crystal, symmetry, system, method, result
tetragonal Ti2W, "I4/mmm, no. 139", +1.5% biaxial strain in the (001) plane, SevenNet-0 (machine-learned potential), atomic volume 16.3 Å³ per atom
orthorhombic WO2F2, "Cmcm, no. 63", positive charge carriers (holes), r2SCAN + SOC, thermopower S with 1e+18 carriers/cm³ at 900 K 756 μV/K; thermopower S with 1e+19 carriers/cm³ at 900 K 558 μV/K; thermopower S with 1e+20 carriers/cm³ at 900 K 359 μV/K; thermopower S with 1e+21 carriers/cm³ at 900 K 162 μV/K
Cu(110) with a NbSb2(20-1) overlayer, -, -, r2SCAN+rVV10, work of separation (WoS) 2.26 J m-2; minimum atom–atom distance between film and substrate 2.47 Å; work function difference (NbSb2 minus Cu) 0.28 eV
hexagonal SrAuIn, "P-6m2, no. 187", -, DFT (r2SCAN), average net Bader charge per Sr atom 1.41 e; average net Bader charge per Au atom -1.21 e; average net Bader charge per In atom -0.20 e
monoclinic Sc6Sb2Te3Se, "C2/m, no. 12", -, DFT (r2SCAN), 44 component of the elastic stiffness tensor in Voigt notation 67.3 GPa; 55 component of the elastic stiffness tensor in Voigt notation 34.6 GPa; 66 component of the elastic stiffness tensor in Voigt notation 29.2 GPa; 15 component of the elastic stiffness tensor in Voigt notation 13.5 GPa; 25 component of the elastic stiffness tensor in Voigt notation -7.4 GPa; 35 component of the elastic stiffness tensor in Voigt notation -6.8 GPa
monoclinic Y4GaTeS2, "P2/m, no. 10", -, DFT (r2SCAN), average net Bader charge per Y atom 1.70 e; average net Bader charge per Ga atom -2.02 e; average net Bader charge per Te atom -1.48 e; average net Bader charge per S atom -1.64 e
rhombohedral RbCrSe2, "R-3m, no. 166", -, r2SCAN+rVV10, effective mass of holes in the a–b plane 1.4 mₑ; mh* along c 6.4 mₑ
monoclinic Ag2Al2TeSe3, "C2, no. 5", "substitutional F on the Te site, in the growth that favours it most", r2SCAN+rVV10 with HSE06 band edges, energy of formation for net charge +1 with the electron chemical potential at the VBM 0.87 eV; energy of formation for net charge 0 with the electron chemical potential at the VBM 2.78 eV; energy of formation for net charge -1 with the electron chemical potential at the VBM 3.70 eV; energy of formation for net charge -2 with the electron chemical potential at the VBM 6.65 eV